compound & symmetry & system & theory & median free path (heat carriers) [nm] & median speed (heat carriers) [km/s] & median lifetime (heat carriers) [ps] \\
\hline
AlInS$_3$ & Cmc2$_1$, No. 36 & calculated at 300 K & r2SCAN+rVV10 & 89 & 2.6 & 30 \\
CaMn$_2$O$_5$S$_2$Sr$_3$ & I$\bar{4}$m2, No. 119 & calculated at 600 K & r2SCAN meta-GGA & 8.0 & 3.0 & 3.0 \\
ordered In$_{0.75}$Al$_{0.25}$As & P$\bar{4}$3m, No. 215 & calculated at 300 K & r2SCAN+rVV10 & 260 & 2.2 & 110 \\
Ba$_2$NbO$_6$Y & I4/m, No. 87 & calculated at 300 K & r2SCAN meta-GGA & 1.6 & 2.4 & 0.66 \\
Al2SbTe4 & P4/nnc & at 600 K & r2SCAN+rVV10 & 30 & 1.6 & 17 \\
AgSe$_8$Y$_5$ & F$\bar{4}$3m, No. 216 & calculated at 600 K & r2SCAN+rVV10 & 19 & 1.7 & 8.7 \\
CdMg$_2$O$_3$ & P$\bar{3}$m1, No. 164 & calculated at 600 K & r2SCAN meta-GGA & 5.0 & 3.6 & 2.3 \\
CuIrO$_6$Sr$_3$ & C2/c, No. 15 & calculated at 600 K & r2SCAN meta-GGA & 13 & 2.7 & 4.5 \\
NiP$_2$S$_6$ & C2, No. 5 & calculated at 600 K & r2SCAN+rVV10 & 32 & 3.2 & 9.0 \\
Ba2GdInSe5 & Cmc21 & at 300 K & r2SCAN+rVV10 & 23 & 1.6 & 14 \\
La$_2$LiO$_6$V & P$\bar{1}$, No. 2 & calculated at 300 K & r2SCAN meta-GGA & 21 & 2.7 & 6.9 \\
rhombohedral BiFeO$_3$ & - & calculated at 300 K & r2SCAN+U & 45 & 2.4 & 17 \\
In$_2$S$_2$Te & I4$_1$md, No. 109 & calculated at 300 K & r2SCAN+rVV10 & 49 & 1.4 & 32 \\
LaP$_3$Si & P2$_1$/c, No. 14 & calculated at 600 K & r2SCAN meta-GGA & 25 & 2.6 & 9.2 \\
BaCuO$_5$Pr$_2$ & P4/mbm, No. 127 & calculated at 600 K & r2SCAN meta-GGA & 5.2 & 2.5 & 2.4 \\
In$_2$P$_4$Sr$_3$ & Pnnm, No. 58 & calculated at 300 K & r2SCAN+rVV10 & 43 & 2.4 & 14 \\
Dion–Jacobson CsBiNb₂O₇ & - & for T = 300 K & r2SCAN meta-GGA & 19 & 2.0 & 9.2 \\